Computed values

Within r2SCAN meta-GGA, BaTe<sub>2</sub>O<sub>7</sub> (P2/c) is found to have a magnetic moment per formula unit of 0.00 μB.

Within r2SCAN meta-GGA, YRhWO<sub>6</sub> (Pna2<sub>1</sub>) is found to have a net moment per formula unit of 0.00 μB.

Cu<sub>2</sub>SiTe<sub>3</sub> (Cc) was studied in r2SCAN meta-GGA, where its total spin moment per formula unit equals 0.00 μB.

Within HSE06 hybrid DFT, YBi3O6 (Ia-3) is found to have a total spin moment of 0.00 μB per formula unit.